Simulation summary

When Cr3Co (space group Pm-3n, no. 223) is calculated with MS0, the cell volume is 87.77 Å³ and the number of formula units Z is 2.
When RbSr2Cl5 (space group I4/mcm, no. 140) is calculated with r2SCAN+rVV10, the unit-cell volume is 889.0 Å³ and the number of atoms in the cell is 32.
We ran r²SCAN on Pd3IrTe4 (space group P-3m1, no. 164) and found that its unit cell volume (Z = 1) is 171.9 Å³.
We ran r²SCAN on GaSi5 (space group P-3m1) and found that its cell volume is 1445 Å³ and its number of atoms in the cell is 72.
We ran MACE-MPA-0 (machine-learned potential) on LaCoO3 (lanthanum cobaltite) (space group Pnma, no. 62) and found that its unit-cell volume (20 atoms) is 240.9 Å³.
When PbMg4S3Se2 (space group Imm2, no. 44) is calculated with GGA-PBEsol, the volume of the unit cell (Z = 2) is 521.3 Å³ and the volume per atom is 26.07 Å³.
We ran r²SCAN on SrLa3Pd8 (space group R3m, no. 160) and found that its unit cell volume (hexagonal axes, 36 atoms) is 721.1 Å³ and its volume per atom is 20.03 Å³.
When BeZn4Se5 (space group I-4m2, no. 119) is calculated with PET-OMat-S (machine-learned potential), the unit cell volume is 446.0 Å³, the number of formula units Z is 2 and the volume per atom is 22.30 Å³.
We ran GGA-PBEsol on CdHgSeTe (space group Pmm2) and found that its unit cell volume is 125.2 Å³ and its number of formula units Z is 1.
We ran PET-MAD-S 1.6 (machine-learned potential) on Al12SbP3As8 (space group Cm) and found that its volume of the unit cell is 1094 Å³ and its number of atoms in the cell is 48.
When AlInN2 (space group P-4m2) is calculated with SCAN+rVV10, the conventional cell volume (4 atoms) is 50.71 Å³.
We ran r²SCAN on CrNbO (space group P4/nmm, no. 129) and found that its unit cell volume (6 atoms) is 70.62 Å³.
We ran OFR2 on Ni4BC (space group P4/mmm) and found that its cell volume V (6 atoms) is 54.63 Å³.
When IrBiS (space group Pca21, no. 29) is calculated with r²SCAN, the cell volume V (12 atoms) is 237.5 Å³ and the volume per atom is 19.79 Å³.
We ran PET-OMat-S (machine-learned potential) on Fe3Ga2 (space group R-3m) and found that its volume of the unit cell (hexagonal axes, Z = 3) is 189.8 Å³ and its volume per atom is 12.65 Å³.
When Mg2Zr2Ga (space group I4/mmm, no. 139) is calculated with r²SCAN, the unit cell volume is 209.8 Å³ and the number of atoms in the cell is 10.
When Cd6SSe2Te3 (space group P3m1, no. 156) is calculated with optB88-vdW, the volume of the unit cell (12 atoms) is 390.2 Å³.
When Y3Co2In3 (space group Amm2, no. 38) is calculated with r²SCAN, the unit-cell volume (Z = 2) is 360.5 Å³.
When Ga2S3 (gallium(III) sulfide) (space group I41md, no. 109) is calculated with HSE, the conventional cell volume (Z = 4) is 493.2 Å³ and the volume per atom is 24.66 Å³.
We ran GGA-PBEsol on LaAg3Al (space group Cm) and found that its cell volume (Z = 2) is 207.1 Å³.
When wurtzite zinc selenide is calculated with Stillinger-Weber (force field), the cell volume V is 91.09 Å³, the number of formula units Z is 2 and the volume per atom is 22.77 Å³.
We ran GGA-PBE on BaCo6As4 (space group P-6m2, no. 187) and found that its unit cell volume is 156.8 Å³ and its number of formula units Z is 1.
When PaRh6GaAs3 (space group P-6m2, no. 187) is calculated with r²SCAN, the volume of the unit cell (11 atoms) is 171.1 Å³.
When Ti3AlC2 (titanium aluminum carbide 312) (space group P63/mmc, no. 194) is calculated with rev-vdW-DF2, the unit-cell volume is 151.3 Å³, the number of atoms in the cell is 12 and the volume per atom is 12.61 Å³.